First-principles data

When rhombohedral Cs3WO3F3 in R3, rhombohedral is calculated with HSE06 hybrid DFT, the theoretical minimum vertical band gap is 6.191 eV.